Computed values

## D88 Zr5Si3
DFT (PBE) results
ρ: 5.81 g/cc
formation energy with respect to competing phases: 24 meV atom⁻¹
cohesive energy E_c: 6.41 eV atom⁻¹
density of states at the Fermi energy: 0.41 per eV per atom
measured: density 5.99 g/cm³

## KMnO4 in I41/a
r2SCAN+U results
ρ: 2.77 g/cc
measured: KMnO4 (phase not stated): density 2.703 g/cm³ (orthorhombic)

## Ni3B4 in Immm
DFT (PBE) results
ρ: 6.53 g/cc
formation energy with respect to competing phases: 151 meV atom⁻¹
cohesive energy E_c: 5.67 eV atom⁻¹
density of states at the Fermi energy: 0.45 per eV per atom

## Y3Pt4Al7 in Immm
DFT (PBE) results
ρ: 7.88 g/cc
formation energy with respect to competing phases: 37 meV atom⁻¹
cohesive energy E_c: 5.19 eV atom⁻¹
density of states at the Fermi energy: 0.48 per eV per atom

## Gd2Ir5SnSi2 in P4/mbm
DFT (r2SCAN) results
ρ: 14.20 g/cc
formation energy with respect to competing phases: 84 meV atom⁻¹
cohesive energy E_c: 6.46 eV atom⁻¹
density of states at the Fermi energy: 0.28 per eV per atom

## thallous thiocyanate in R3m
DFT (r2SCAN) results
ρ: 3.96 g/cc
cohesive energy E_c: 4.31 eV atom⁻¹
measured: TlSCN (orthorhombic, Pbcm): density 4.956 g/cm³

## LiBaPdSi2 in P4/nmm
r2SCAN+rVV10 results
ρ: 4.96 g/cc
formation energy with respect to competing phases: 79 meV atom⁻¹
cohesive energy E_c: 4.12 eV atom⁻¹
density of states at the Fermi energy: 0.29 per eV per atom

## Cu2SnBr6 in P-1
r2SCAN+rVV10 results
ρ: 5.04 g/cc
cohesive energy E_c: 2.84 eV atom⁻¹

## YV6Ge6 in P6/mmm
DFT (r2SCAN) results
ρ: 6.92 g/cc
cohesive energy E_c: 4.73 eV atom⁻¹
density of states at the Fermi energy: 0.28 per eV per atom

## ZnAl2Sb2I2 in P-4m2
r2SCAN+D4 results
ρ: 4.44 g/cc
formation energy with respect to competing phases: 108 meV atom⁻¹

## Mg3Ni4O8 in C2/m
r2SCAN+U results
ρ: 5.02 g/cc
formation energy with respect to competing phases: -7 meV atom⁻¹

## cubic barium dichloride
DFT (PBE) results
ρ: 3.45 g/cc
formation energy with respect to competing phases: -2636 meV atom⁻¹
cohesive energy E_c: 4.22 eV atom⁻¹
measured: BaCl2 (Pnma): density 3.9 g/cm³ (given as relative density), cohesive energy 312.1 kcal/mol (298 K)